First-principles data

formula  space group  case  method  remark  result
Y2ZnFe3  R-3m  -  HISS  doubtful  lowest ω_opt(Γ) (< 0 if imaginary) -111.7 cm^-1
Na2CdSnCl6  R3  -  hybrid DFT (HSE06)  -  calculated smallest direct gap 4.05 eV; calculated fundamental gap including spin–orbit effects 3.74 eV; calculated lowest direct bandgap including spin-orbit interaction 4.02 eV
SrZnO2  P3_121  conduction electrons  r2SCAN + SOC  -  Seebeck coefficient (1e+18 cm⁻³ doping, 900 K) -513 μV/K; Seebeck coefficient (1e+19 cm⁻³ doping, 900 K) -317 μV/K; Seebeck coefficient (1e+20 cm⁻³ doping, 900 K) -140 μV/K
RbCaCO3F  P-6m2  -  DFT (PBEsol)  without LO-TO splitting  highest optical phonon frequency at Γ 1464 cm^-1
Yb(H2SO4)2(HSO4)2  P-1  -  r2SCAN+rVV10  -  electron effective mass m* 0.55 m₀
CeAuAl  Pnma  -  DFT (r2SCAN)  -  ρλ product along the least favorable axis 25.0 ×10⁻¹⁶ Ω m²; current spin polarization -29 %
B2 TiOs  -  -  DFT (r2SCAN)  -  interband imaginary permittivity ε″ at 3 eV 36; interband imaginary permittivity ε″ at 5 eV 15
KAgTeF6  P3  -  hybrid DFT (HSE06)  -  calculated E_g 5.25 eV